DFT results

compound  symmetry  theory  result
NiO$_{6}$Sr$_{2}$Ta  I4/m, no. 87  DFT (r2SCAN)  ρ 7.07 g cm⁻³; cohesive energy per atom 6.07 eV atom⁻¹
Hf2NbO6Br  P1  r2SCAN+rVV10  magnetic moment 0.00 μ_B/atom